{"compound": "magnetite (Fe3O4)", "method": "r2SCAN0", "local spin moment on Fe [μB]": 4.07, "measured": "ordered moment = 3.82 μB (for Fe, A site, polarized neutron diffraction)"}